r²SCAN + SOC gives conduction electrons in FGaMoO4 (P4/nmm, no. 129) a maximum power factor per unit relaxation time (PF/τ) at 300 K of 12 ×10¹⁰ W/(m K² s), a maximum power factor per unit relaxation time (PF/τ) at 600 K of 25 ×10¹⁰ W/(m K² s) and a maximum power factor per unit relaxation time (PF/τ) at 900 K of 35 ×10¹⁰ W/(m K² s).
HSE06 + SOC gives holes in CdZnSeS (P3m1) a maximum power factor per unit relaxation time (PF/τ) at 300 K of 5.7 ×10¹⁰ W/(m K² s), a maximum power factor per unit relaxation time (PF/τ) at 600 K of 20 ×10¹⁰ W/(m K² s) and a maximum power factor per unit relaxation time (PF/τ) at 900 K of 41 ×10¹⁰ W/(m K² s).
r²SCAN + SOC predicts that hole-type charge carriers in anti-bixbyite trizinc dinitride (remark: The undoped crystal's own electrons and holes change the coefficient by 10 μV/K or more up to 10¹⁹ per cm³ at 300 K, up to 10²⁰ at 600 K and up to 10²⁰ at 900 K, and the second set's often at heavier doping and lower temperature too. Those values, of which some even have their sign reversed, hang on the gap, and on giving electrons and holes the same relaxation time. r2SCAN usually makes a gap too narrow. HSE06 gives these bands a gap of 0.93 eV) has a maximum power factor per unit relaxation time (PF/τ) at 300 K of 19 ×10¹⁰ W/(m K² s), a maximum power factor per unit relaxation time (PF/τ) at 600 K of 48 ×10¹⁰ W/(m K² s) and a maximum power factor per unit relaxation time (PF/τ) at 900 K of 72 ×10¹⁰ W/(m K² s).
r²SCAN + SOC predicts that hole-type charge carriers in Sn3Sr5 (I4/mcm, no. 140) (remark: The undoped crystal's own electrons and holes change the coefficient by 10 μV/K or more up to 10²¹ per cm³ at 300 K, up to 10²¹ at 600 K and up to 10²¹ at 900 K, and the second set's often at heavier doping and lower temperature too. Those values, of which some even have their sign reversed, hang on the overlap, and on giving electrons and holes the same relaxation time. r2SCAN can close a real gap. HSE06 gives these bands no gap) has a maximum power factor per unit relaxation time (PF/τ) at 300 K of 4.3 ×10¹⁰ W/(m K² s) and a maximum power factor per unit relaxation time (PF/τ) at 600 K of 2.5 ×10¹⁰ W/(m K² s).
HSE06 + SOC gives conduction electrons in F3Ge (Fm-3m, no. 225) a maximum power factor per unit relaxation time (PF/τ) at 300 K of 12 ×10¹⁰ W/(m K² s), a maximum power factor per unit relaxation time (PF/τ) at 600 K of 33 ×10¹⁰ W/(m K² s) and a maximum power factor per unit relaxation time (PF/τ) at 900 K of 56 ×10¹⁰ W/(m K² s).
HSE06 + SOC predicts that conduction electrons in Ag2BaS2Se2Sn (C2, no. 5) has a maximum power factor per unit relaxation time (PF/τ) at 300 K of 2.3 ×10¹⁰ W/(m K² s), a maximum power factor per unit relaxation time (PF/τ) at 600 K of 7.3 ×10¹⁰ W/(m K² s) and a maximum power factor per unit relaxation time (PF/τ) at 900 K of 11 ×10¹⁰ W/(m K² s).
HSE06 + SOC predicts that conduction electrons in InO6SbZn2 (R3, no. 146) has a maximum power factor per unit relaxation time (PF/τ) at 300 K of 2.0 ×10¹⁰ W/(m K² s), a maximum power factor per unit relaxation time (PF/τ) at 600 K of 5.6 ×10¹⁰ W/(m K² s) and a maximum power factor per unit relaxation time (PF/τ) at 900 K of 10 ×10¹⁰ W/(m K² s).
HSE06 + SOC gives electrons in Ca6Se5S (C2/m) a maximum power factor per unit relaxation time (PF/τ) at 300 K of 10 ×10¹⁰ W/(m K² s), a maximum power factor per unit relaxation time (PF/τ) at 600 K of 29 ×10¹⁰ W/(m K² s) and a maximum power factor per unit relaxation time (PF/τ) at 900 K of 50 ×10¹⁰ W/(m K² s).